{"formula": "BaThO3 (barium thorate)", "sg": "Pnma", "case": "temperature: 300", "xc": "DFT (r2SCAN)", "Γ_4ph/Γ_total of heat-carrying phonons at 300 K (r2SCAN, BTE) [%]": 14, "phonon MFP at 50% of cumulative κL at 300 K from the Boltzmann transport equation with r2SCAN [nm]": 33.4}
{"formula": "spinel mercury indium sulfide", "case": "temperature: 300", "xc": "DFT (r2SCAN)", "Γ_4ph/Γ_total of heat-carrying phonons at 300 K (r2SCAN, BTE) [%]": 14, "phonon MFP at 50% of cumulative κL at 300 K from the Boltzmann transport equation with r2SCAN [nm]": 10.5}
{"formula": "SrBe2N2", "sg": "I4/mcm", "case": "temperature: 300", "xc": "DFT (r2SCAN)", "Γ_4ph/Γ_total of heat-carrying phonons at 300 K (r2SCAN, BTE) [%]": 7, "phonon MFP at 50% of cumulative κL at 300 K from the Boltzmann transport equation with r2SCAN [nm]": 14.9}
{"formula": "Tl2TeO4", "sg": "C2/c", "case": "temperature: 300", "xc": "DFT (r2SCAN)", "Γ_4ph/Γ_total of heat-carrying phonons at 300 K (r2SCAN, BTE) [%]": 13, "phonon MFP at 50% of cumulative κL at 300 K from the Boltzmann transport equation with r2SCAN [nm]": 3.6}